DFT results

1. ordered Ba0.5Ca0.5Pb2 [Pnma]: PET-OMat-S (machine-learned potential) cell volume V 832.8 Å³, number of atoms in the cell 24
2. α-germanium monotelluride [R3m]: r2SCAN+D4 cell volume (hexagonal axes) 167.9 Å³, number of formula units Z 3, volume per atom 27.99 Å³